With r2SCAN+D4, we obtain for B$_3$Al$_2$P$_4$As in #160 a unit cell volume (hexagonal axes) of 456.8 Å³ and a number of atoms in the cell of 30.
Calculations on Cu2ZnGe2 in P-3m1 with r2SCAN meta-GGA yield a unit cell volume (75 atoms) of 1236 Å³.